First-principles data

Formula	Symmetry	Functional	Result
MgV₂O₂F₆	P1	r2SCAN+U	energy above hull (E_hull) 102 meV/atom; mass per unit volume 2.81 g/cm³
ordered Mg₀.₅Cd₀.₅S	P4̄m2	r²SCAN	energy above hull (E_hull) 17 meV/atom; crystal binding energy relative to isolated atoms 3.40 eV per atom; mass per unit volume 3.48 g/cm³